Calculated properties

Crystal  Functional  Remark  Result
holmium monotelluride (100)/NbRu(101)  r2SCAN+rVV10  -  ideal work of separation 2.11 J/m²; shortest interfacial contact distance 2.65 Å; contact potential across the interface -1.20 eV
magnesium sulfide (100)/4H silicon carbide (112̄0)  r2SCAN+rVV10  -  ideal work of separation 2.06 J/m²; shortest interfacial contact distance 2.15 Å; interface dipole -2.07 eV
potassium hexachloroplatinate (111)/cubic hafnium oxide (111)  r2SCAN+rVV10  -  ideal work of separation 0.403 J/m²; shortest interfacial contact distance 3.03 Å; interface dipole -0.764 eV
nickel monoaluminide (110)/CaMg₂Sb₂(0001)  r2SCAN+rVV10  this method failed a lab check: work of separation  ideal work of separation 1.31 J/m²
tungsten carbide (101̄0)/actinium dihydride (110)  r2SCAN+rVV10  -  ideal work of separation 2.17 J/m²; shortest interfacial contact distance 2.53 Å; contact potential across the interface 3.69 eV
Pa-3 ZnSe2(100) on F-43m GaN(100)  r2SCAN+rVV10  -  ideal work of separation 2.77 J/m²; shortest interfacial contact distance 2.05 Å; interface dipole -1.39 eV
cubic lead titanate (110)/beryllium sulfide (110)  r2SCAN+rVV10  -  ideal work of separation 1.19 J/m²; shortest interfacial contact distance 1.56 Å
ruthenium monosilicide (100)/magnesium tantalate (100)  r2SCAN+rVV10  -  ideal work of separation 1.10 J/m²; shortest interfacial contact distance 1.74 Å; interface dipole -0.95 eV
Cu₃Au(111)–B-terminated niobium diboride (0001) interface  r2SCAN+rVV10  -  ideal work of separation 3.04 J/m²; work of adhesion Wad (at most 2γ_metal) 3.04 J/m²; Young–Dupré contact angle 30 deg; interfacial separation 1.88 Å
F-43m CdS(110) on F-43m GaAs(110)  r2SCAN+rVV10  -  ideal work of separation 1.43 J/m²; shortest interfacial contact distance 2.34 Å; interface dipole 0.0563 eV
tin monoxide (001)/zinc monoarsenide (100)  r2SCAN+rVV10  -  ideal work of separation 0.397 J/m²; shortest interfacial contact distance 3.13 Å; interface dipole -0.418 eV
I41/amd Sn(101) on Fm-3m LaMg3(111), fit 3  r2SCAN+rVV10  -  ideal work of separation 2.19 J/m²; shortest interfacial contact distance 2.95 Å; contact potential across the interface 1.73 eV
R-3m RbLuS2(0001) on Pnma SrZnO2(001)  r2SCAN+rVV10  -  ideal work of separation 0.33 J/m²; shortest interfacial contact distance 2.89 Å; interface dipole -1.60 eV
Cu₂SiSe₃(010)/InGaSb₂(100) [zincblende (110)]  r2SCAN+rVV10  -  ideal work of separation 0.57 J/m²; shortest interfacial contact distance 2.55 Å; interface dipole 0.46 eV
Fm-3m TaC(100) on I41/amd Sn(110)  r2SCAN+rVV10  -  ideal work of separation 1.21 J/m²; shortest interfacial contact distance 2.31 Å; contact potential across the interface -0.80 eV
PtSn₂(111)/molybdenum diboride (101̄4)  r2SCAN+rVV10  -  ideal work of separation 1.79 J/m²; shortest interfacial contact distance 2.44 Å; contact potential across the interface -0.52 eV
vanadium(110)–tantalum pentoxide (111) interface  r2SCAN+rVV10  this method failed a lab check: a work of adhesion's change between two substrates  ideal work of separation 2.80 J/m²; work of adhesion Wad (at most 2γ_metal) 2.80 J/m²; Young–Dupré contact angle 92 deg
copper(111)–Sr-terminated strontium hafnate (010) interface  r2SCAN+rVV10  this method failed a lab check: a work of adhesion's change between two substrates  ideal work of separation 1.13 J/m²; work of adhesion Wad (at most 2γ_metal) 1.13 J/m²; Young–Dupré contact angle 113 deg
Ni₃Sn₄(201̄)/triiron silicide (111)  r2SCAN+rVV10  -  ideal work of separation 3.25 J/m²; shortest interfacial contact distance 2.28 Å; contact potential across the interface 0.577 eV
P63/mmc WS2(0001) on P63/mmc MoTe2(0001)  r2SCAN+rVV10  -  ideal work of separation 0.321 J/m²; shortest interfacial contact distance 3.67 Å; interface dipole 0.0500 eV
PrHg(110)/ruthenium aluminide (110)  r2SCAN+rVV10  -  ideal work of separation 3.05 J/m²; shortest interfacial contact distance 2.79 Å; contact potential across the interface -1.70 eV
Sb₂Te₂Se(0001)/cubic cadmium sulfide (111)A  r2SCAN+rVV10  -  ideal work of separation 0.373 J/m²; shortest interfacial contact distance 3.19 Å; interface dipole -0.436 eV
C2/c Cu6Sn5(001) on P-4m2 HgCdTe2(100) [zincblende (110)]  r2SCAN+rVV10  this method failed a lab check: work of separation  ideal work of separation 0.81 J/m²
rhombohedral molybdenum disulfide (0001)/lutetium pyrosilicate (110)  r2SCAN+rVV10  -  ideal work of separation 0.35 J/m²; shortest interfacial contact distance 2.89 Å; interface dipole -0.13 eV